First-principles data

compound; space group; method; result
TaRhNiCu; I-4m2; MACE-MPA-0 (machine-learned potential); conventional cell volume (8 atoms) 109.5 Å³
SbLaO3; R3m; HISS; conventional cell volume (hexagonal axes, Z = 3) 310.7 Å³